Calculated properties

1. monoclinic zirconia, Nb–N defect pair (Nb_Zr–N_O): PBE0 Eb (N_O⁺² + Nb_Zr⁺¹ → (N_O–Nb_Zr)⁺³, positive = bound) -0.25 eV, Eb (N_O⁻¹ + Nb_Zr⁺¹ → (N_O–Nb_Zr)⁰, positive = bound) 0.60 eV, Eb (N_O⁻¹ + Nb_Zr⁰ → (N_O–Nb_Zr)⁻¹, positive = bound) 0.15 eV, Eb (N_O⁻¹ + Nb_Zr⁻¹ → (N_O–Nb_Zr)⁻², positive = bound) -0.21 eV
2. sapphire (alumina), La–Ca defect pair (La_Al–Ca_Al): PBE0 (remark: the host may rearrange around Ca_Al–La_Al(+1)) Eb (Ca_Al⁰ + La_Al⁺¹ → (Ca_Al–La_Al)⁺¹, positive = bound) 0.67 eV